{"formula": "substitutional As on the Si site at the ScSi(010)/Si(001) interface", "case": "areal density 1.69 × 10¹⁴ cm⁻²", "xc": "HSE06", "remark": "a lone dopant may differ; an idealized interface; the same calculation in r2SCAN failed its lab check", "energy to move the dopant from the silicon interior to the ScSi interior [eV]": -1.18}
{"formula": "interstitial Cl at the TiSi(111)/Si(001) interface", "case": "areal density 1.12 × 10¹⁴ cm⁻²", "xc": "HSE06", "remark": "another sort of site lies lower; a lone dopant may differ; an idealized interface; the same calculation in r2SCAN failed its lab check", "energy to move the dopant from the silicon interior to the TiSi interior [eV]": 1.85, "Schottky barrier height change for electrons relative to the clean interface [eV]": -0.02}